We ran RPBE+D3 on cubic In2O (Pn-3m) and found that its unit-cell volume (6 atoms) is 137.7 Å³.

When trigonal Ir2KO6 (P-31m) is calculated with r2SCAN meta-GGA, the unit-cell volume is 138.2 Å³ and the number of formula units Z is 1.

We ran r2SCAN+U on monoclinic KFeSe2O8 (C2/m) and found that its unit-cell volume is 360.0 Å³, its number of formula units Z is 2 and its volume per atom is 15.00 Å³.

When orthorhombic CdAs (Pbca) is calculated with r2SCAN meta-GGA, the unit-cell volume is 383.4 Å³, the number of atoms in the cell is 16 and the volume per atom is 23.96 Å³.

When In4Al2AsPSb4 (C2) is calculated with HSE06 hybrid DFT, the unit-cell volume (24 atoms) is 723.5 Å³ and the volume per atom is 30.14 Å³.

We ran r2SCAN meta-GGA on trigonal In2ZnRbP3 (P3m1) and found that its unit-cell volume is 179.2 Å³ and its number of atoms in the cell is 7.

We ran r2SCAN+rVV10 on monoclinic Bi8MgCa15I8 (Pc) and found that its unit-cell volume is 2207 Å³ and its number of formula units Z is 2.

When antiperovskite InSc3B is calculated with DFT (PBEsol), the unit-cell volume is 99.63 Å³ and the number of formula units Z is 1.